DFT results

ilmenite-type LiNbO3 by SevenNet-l3i5+D3(BJ) (machine-learned potential) → cell volume V (hexagonal axes, 30 atoms) 336.5 Å³
B1 ZnS by DFT (PBEsol) → conventional cell volume 126.6 Å³, number of atoms in the cell 8
TlV3O8 (Cmcm) by r2SCAN meta-GGA → volume of the unit cell 636.5 Å³, number of atoms in the cell 48
Sc2Ge2Se2S3 (P3m1) by DFT-LDA → unit cell volume (9 atoms) 183.2 Å³, volume per atom 20.35 Å³
Y5N4 (R-3m) by r2SCAN meta-GGA → volume of the conventional unit cell (hexagonal axes, 27 atoms) 516.0 Å³, volume per atom 19.11 Å³
WSSe (P3m1) by GFN1-xTB (tight binding) (remark: doubtful: it relaxed to a cell whose proportions differ from the given one's by over 8%) → unit-cell volume (Z = 4) 213.8 Å³, volume per atom 17.82 Å³
Al4Se5S (P1) by DFT (PBEsol) → volume of the unit cell 238.9 Å³, number of formula units Z 1, volume per atom 23.89 Å³
Mg3TlInGa3 (C2) by DFT (PBEsol) → unit cell volume 331.0 Å³, number of atoms in the cell 16
Ge7Sn (P3m1) by GFN1-xTB (tight binding) → unit cell volume 201.8 Å³, number of formula units Z 1, volume per atom 25.22 Å³
HgMnTe2 (P-4m2) by DFT (PBE) (remark: not the ground state) → volume of the conventional unit cell (4 atoms) 136.4 Å³
Mg2TiSiO6 (Cm) by DFT (PBE) → volume of the conventional unit cell 201.9 Å³, number of formula units Z 2
HfTiSe2Te2 (Pm) by HSE06+D3(BJ) → unit cell volume 144.9 Å³, number of formula units Z 1
Co3NiFe4 (Im-3m) by HSEsol → unit cell volume 184.7 Å³, number of atoms in the cell 16
HgZn3Te4 (Cm) by Stillinger-Weber (force field) → unit-cell volume (16 atoms) 473.9 Å³
BaSi (Cmcm) by r2SCAN meta-GGA → cell volume V 252.9 Å³, number of atoms in the cell 8
BaNdMn2O6 (P4/mmm) by DFT (PBE) → unit cell volume (Z = 1) 118.8 Å³
Bi2O3 (C2/m) by r2SCAN+D4 → unit cell volume (20 atoms) 329.8 Å³, volume per atom 16.49 Å³
Mo2C (P-31m) by DFT (PBEsol) → cell volume 110.0 Å³, number of formula units Z 3
zinc-blende CdSe by TPSS → unit cell volume 238.1 Å³, number of atoms in the cell 8
Hf3ZrO8 (P1) by r2SCAN meta-GGA → unit cell volume (12 atoms) 139.2 Å³
Sc2Hf5O13 (P-1) by r2SCAN+rVV10 → volume of the conventional unit cell 448.4 Å³, number of formula units Z 2
LaTaO4 (Cmmm) by r2SCAN meta-GGA → unit cell volume (12 atoms) 177.5 Å³
TaNbTe2 (P-62m) by MACE-MPA-0 (machine-learned potential) (remark: doubtful: it relaxed to a cell whose proportions differ from the given one's by over 8%) → conventional cell volume (12 atoms) 248.7 Å³
GdPd2P2 (I4/mmm) by DFT (PBE) → cell volume V (Z = 2) 168.9 Å³, volume per atom 16.89 Å³
Al2Te3 (I41md) by DFT (PBEsol) → unit cell volume (Z = 4) 690.6 Å³
LaIrP (P213) by r2SCAN meta-GGA → unit cell volume 251.3 Å³, number of atoms in the cell 12, volume per atom 20.94 Å³
Ti5C4Bi (R-3m) by r2SCAN meta-GGA → conventional cell volume (hexagonal axes) 374.7 Å³, number of formula units Z 3
Cu16NbP15N32 (I-4) by r2SCANh → unit-cell volume (Z = 2) 1244 Å³
BaEuMgAs2 (Cmc2_1) by r2SCAN+rVV10 → volume of the conventional unit cell 579.8 Å³, number of formula units Z 4, volume per atom 28.99 Å³
In2GaP3 (Cmc2_1) by DFT (PBE) → cell volume (Z = 4) 585.8 Å³
NbV2Si6 (C222) by DFT (PBEsol) → cell volume V 238.1 Å³, number of formula units Z 2
Mg2ZnO3 (C2/m) by PET-MAD-S 1.6+D3(BJ) (machine-learned potential) → unit-cell volume (Z = 4) 223.4 Å³